crystal  space group  method  result
KC4N3  P-6m2  r²SCAN  ρ 2.23 g/cc; E_hull (compound itself excluded from the hull) 221 meV atom⁻¹; E_coh 5.68 eV/atom
CoTiAs2O6  P-31c  r2SCAN+U  ρ 4.09 g/cc; E_hull (compound itself excluded from the hull) 20 meV atom⁻¹
LaBiCu2S4  P21  r²SCAN  ρ 6.01 g/cc; E_coh 4.23 eV/atom
WNiIr2  Cmcm  GGA-PBEsol  ρ 19.29 g/cc; density of states at the Fermi level 0.96 per eV per atom
ThNiIn  P-62m  r²SCAN  ρ 10.48 g/cc; E_hull (compound itself excluded from the hull) -26 meV atom⁻¹; E_coh 4.85 eV/atom; density of states at the Fermi level 0.51 per eV per atom
CaCdSb2  Pnma  r2SCAN+rVV10  ρ 6.04 g/cc; E_hull (compound itself excluded from the hull) 19 meV atom⁻¹; E_coh 2.91 eV/atom; density of states at the Fermi level 0.04 per eV per atom
TbNiGe2  Cmcm  r²SCAN  ρ 8.56 g/cc; E_hull (compound itself excluded from the hull) -18 meV atom⁻¹; density of states at the Fermi level 0.39 per eV per atom
YCuS2  P212121  r²SCAN  ρ 4.49 g/cc; E_hull (compound itself excluded from the hull) 52 meV atom⁻¹; E_coh 5.03 eV/atom